Calculated properties

hexagonal Y-Pt-Zn compound YPt3Zn2 (space group P6/mmm) | r2SCAN | elastic modulus c11: 278 GPa | elastic modulus c12: 96.9 GPa | elastic modulus c13: 110 GPa | elastic modulus c33: 294 GPa | elastic modulus c44: 63.6 GPa
monoclinic indium thorium bromide In2ThBr6 (space group C2/c) | r²SCAN+rVV10 | E_above_hull: 0.0 meV per atom | atomisation energy per atom: 3.71 eV per atom | crystallographic density D_x: 5.49 g/cm3 | formation enthalpy with spin-orbit coupling: -1.423 eV per atom
orthorhombic CuS4SbSn (space group Imma) | r2SCAN | modulus of elasticity in shear: 26.3 GPa | Young's modulus of elasticity: 70.3 GPa | Poisson's ratio ν: 0.33 | crystallographic density D_x: 4.70 g/cm3 | bulk modulus of elasticity: 70.5 GPa | elastic anisotropy index Aᵁ: 0.28
tetragonal Pd-Pt-Al compound Pd2Pt6Al (space group P4_2/mnm) | r2SCAN | shortest Pd–Pt bond length: 2.71 Å | shortest Pt–Al bond length: 2.72 Å
monoclinic Fe-Ir-Pd-Pt compound Fe2IrPd2Pt2 (space group C2/m) | r2SCAN | Fe-site V_zz: 0.57 ×10²¹ V/m² | electric field gradient asymmetry η at the iron nucleus: 0.59 | Pd-site V_zz: 2.93 ×10²¹ V/m² | electric field gradient asymmetry η at the palladium nucleus: 0.95 | Pd quadrupolar coupling constant C_Q (absolute value): 46.7 MHz | highest-frequency Pd NQR line: 12.5 MHz
SrIn2Ga (space group P4/nmm) | r2SCAN | L* (CIELAB colour): 83 | color coordinate a*: 2 | CIELAB b* (+ yellow, − blue): -3 | C* value in CIELAB color space: 3
trigonal AlO6SbSn (space group P-31c), point defect Sb_Sn | DD-RSH-CAM (remark: further charges may be stable) | transition level (+1/-1) above E_v: 4.56 eV | transition level (+1/-1) below E_c: 0.42 eV
cubic Hf-Rh-Pd-Al compound HfRhPdAl (space group F-43m) | r2SCAN | unscreened Drude plasma energy: 4.79 eV | lowest plasmon excitation energy: 15.74 eV | solar-weighted absorptance of an optically thick sample: 46 % | luminous transmittance T_lum for a 10 nm thin film: 44 % | average interband ε₂ between 800 and 2500 nm: 28
monoclinic Ba2GePo2S2 (space group P2_1/m) | r²SCAN+rVV10 | shortest Ge–S bond length: 2.24 Å | shortest Ge–Po bond length: 2.67 Å | shortest Ba–S bond length: 3.18 Å
cubic titanium orthosilicate (space group F-43m), point defect Ti_Si, under the most favorable growth conditions for the defect | r²SCAN with HSE06 band edges | ΔH_f (E_F = E_VBM + E_g/2): 0.46 eV
LiCaSb (space group F-43m) | r2SCAN | crystallographic density D_x: 3.13 g/cm3 | energy relative to the most stable decomposition products: 114 meV per atom | atomisation energy per atom: 3.07 eV per atom
Hf2TiCrN4 (space group Pmm2), +1.6% biaxial strain in the (100) plane | LDA | density of electronic states g(E) within roughly 0.2 eV on either side of the Fermi level: 0.396 states/eV per atom | spin polarization near the Fermi level: -2.35 % | max. atomic spin moment m_s: 1.855 μB